Calculated properties

| Formula | Symmetry | System | Functional | Remark | Result |
|---|---|---|---|---|---|
| Ca5MnS6 | C2/m | evaluated at temperature T = 300 K | r2SCAN | - | lattice thermal conductivity within one 100 nm grain (a) 2.7 W/(m K); lattice thermal conductivity within one 100 nm grain (b) 2.4 W/(m K); lattice thermal conductivity within one 100 nm grain (c) 2.8 W/(m K) |
| Rb2PaUO6 | P4/mmm | - | r2SCAN shifted to the HSE06 gap | - | refractive index at long wavelengths 1.95; electronic permittivity 3.79; refractive index at 589 nm 1.98; birefringence at long wavelengths 0.000; birefringence at 589 nm 0.000; Abbe number 39 |
| ordered Cs0.2Na0.8H | C2/m | - | r2SCAN | - | mean electronic relative permittivity 2.880; long-wavelength refractive index (mean over directions) 1.697 |
| BaLaMnNbO6 | P1 | - | r2SCAN+U | - | quadrupole coupling size (La) 55.3 MHz; highest NQR line (La) 11.7 MHz; field gradient Vzz (Mn) -0.87 ×10²¹ V/m²; field gradient's asymmetry (Mn) 0.23; quadrupole coupling size (Mn) 6.98 MHz; highest NQR line (Mn) 2.07 MHz |
| In4GaAlN6 | R3 | Ge substituting for In (site 2 of 2), 1 out of 8 | r2SCAN | - | substitution energy 1.07 eV |
| TiZnGa2 | C2/m | - | r2SCAN | - | lattice constant a 5.557 Å; lattice constant b 5.558 Å; lattice constant c 3.845 Å; density 7.067 g/cm³; mean distance to the nearest neighbour 2.748 Å; mean distance from Zn to its 12 nearest neighbours 2.759 Å |
| Ba2Pt6AlP | R-3m | - | r2SCAN | - | plasma frequency 2.11 eV; rms Fermi velocity 3.41 ×10⁵ m/s; resistivity times mean free path 44.8 ×10⁻¹⁶ Ω m²; lowest plasma frequency 1.01 eV; highest plasma frequency 2.48 eV; resistivity times mean free path along best axis 32.2 ×10⁻¹⁶ Ω m² |
| KYHgSe3 | Cmcm | - | r2SCAN+rVV10 | - | electrons per atom (filled shells, K 3p) 6.0; band centre from the valence band top (filled shells, K 3p) -13.57 eV; electrons per atom (filled shells, Y 4d) 1.8; electrons per atom (filled shells, Hg 5d) 9.9; band centre from the valence band top (filled shells, Hg 5d) -6.84 eV; electrons per atom (filled shells, Se 4p) 4.9 |
| LiSrCaMg2AlN4 | P21/m | - | an estimate of Ce³⁺'s light (r2SCAN+U ΔSCF and a learned potential's force constants) | - | estimated Stokes shift of Ce³⁺ 0.20 eV; estimated width of each of Ce³⁺'s two emission bands at 300 K 189 meV |
| Mn2ZnAl3 | Pmma | - | r2SCAN | - | largest atomic moment 3.22 μB; magnetisation 0.81 T; size of the spin polarisation at Fermi level 31 %; lead of parallel spins over the best other order 9 meV per magnetic atom |
| IrPt2Sn4(10-11) surface | R-3m | 10.9 Å thick film | HSEsol | - | calculated band gap 0.00 eV |
| Ba2GaTe4 | P21/m | - | r2SCAN+rVV10 | has imaginary modes | most imaginary phonon frequency -111 cm-1; highest phonon frequency 230 cm-1 |
| manganese(III) sulfide | P-31c | - | r2SCAN | - | mean Bader charge (Mn) 1.32 e; mean Bader charge (S) -0.88 e |
| ordered Mg0.2Cd0.8Te | I-4m2 | - | r2SCAN+rVV10 | - | gap slope with pressure 80.1 meV/GPa; calculated gap slope with log volume -3.33 eV; calculated least direct gap slope with log volume -3.33 eV; hydrostatic bulk modulus 41.6 GPa |
| r-boron nitride | R3m | electrons | HSE06 + spin-orbit coupling | - | highest power factor over relaxation time (300 K) 17 ×10¹⁰ W/(m K² s); highest power factor over relaxation time (600 K) 50 ×10¹⁰ W/(m K² s); highest power factor over relaxation time (900 K) 96 ×10¹⁰ W/(m K² s) |
| PuNiC2 | Amm2 | - | time-dependent r2SCAN | - | main peak of electron energy loss by TDDFT 32.9 eV |